First-principles data

Q: What does PBEsol give for TaFe4Cd [F-43m] (remark: another spin order may be lower)?
A: The total spin moment is 5.86 μB/formula unit.

Q: What does HSE06 give for cubic ZnTe [F-43m, #216]?
A: The total spin moment is 0.00 μB/formula unit.

Q: What does r²SCAN give for orthorhombic Zr8ZnAl5 [Cmmm, #65]?
A: The total spin moment is 0.00 μB/formula unit.

Q: What does r²SCAN give for hexagonal Pt2InSn2 [P63/mmc, #194]?
A: The total spin moment is 0.00 μB/formula unit.

Q: What does PBEsol give for hexagonal NbSeS [P63mc, #186]?
A: The total spin moment is 0.00 μB/formula unit.

Task: estimate the PBEsol result for gamma-NaAlO2.
Answer: total spin moment 0.00 μB/formula unit

Task: estimate the r²SCAN result for orthorhombic Zr3FeC [Cmcm, #63].
Answer: total spin moment 0.00 μB/formula unit

Task: estimate the PBEsol result for monoclinic Pb2SnTa4O13 [Cm, #8].
Answer: total spin moment 0.00 μB/formula unit

Q: What does PBE give for monoclinic FeCoMn2B4 [Pm, #6] (remark: another spin order may be lower)?
A: The total spin moment is 4.69 μB/formula unit.

Task: estimate the r²SCAN result for tetragonal V4Ni15Cu [P4/mmm, #123].
Answer: total spin moment 0.00 μB/formula unit

Q: What does BEEF-vdW give for orthorhombic Hf2Fe2Ir4CoNi3Ga4 [Fmm2, #42] (remark: another spin order may be lower)?
A: The total spin moment is 5.81 μB/formula unit.

Q: What does r2SCANh give for tetragonal Ba4SrO5 [I4/m, #87]?
A: The total spin moment is 0.00 μB/formula unit.

Task: estimate the SCAN+rVV10 result for cubic NpAs [Fm-3m, #225].
Answer: total spin moment 3.96 μB/formula unit

Task: estimate the r2SCAN+U result for orthorhombic Na2Cd2O3 [Imma, #74].
Answer: total spin moment 0.00 μB/formula unit

Task: estimate the r²SCAN result for tetragonal Y5Pt3 [P4/ncc, #130] (remark: the magnetic order is undecided).
Answer: total spin moment 0.41 μB/formula unit

Q: What does r²SCAN give for Magnéli phase Ti6O11 [P-1] (remark: the magnetic order is undecided)?
A: The total spin moment is 1.00 μB/formula unit.

Q: What does r²SCAN give for trigonal NaTi3W2Fe2Co3As6 [P3m1, #156]?
A: The total spin moment is 0.00 μB/formula unit.

Q: What does r²SCAN give for tetragonal YMg2Zr5CN7 [I4mm, #107]?
A: The total spin moment is 0.00 μB/formula unit.

Task: estimate the r²SCAN result for full-Heusler Co2HfSi.
Answer: total spin moment 2.0 μB/formula unit

Q: What does r²SCAN give for tetragonal CdF2 [P42/mnm, #136]?
A: The total spin moment is 0.00 μB/formula unit.

Task: estimate the r²SCAN result for CrSb3Fe2O9 [C2/m].
Answer: total spin moment 0.00 μB/formula unit

Task: estimate the r2SCAN+rVV10 result for CuMgInTe3 [Cm].
Answer: total spin moment 0.00 μB/formula unit

Q: What does PBE give for tetragonal Mn2PtNi9 [P4/mmm, #123] (remark: another spin order may be lower)?
A: The total spin moment is 12.48 μB/formula unit.

Q: What does PBE give for seifertite (SiO2) [Pbcn]?
A: The total spin moment is 0.00 μB/formula unit.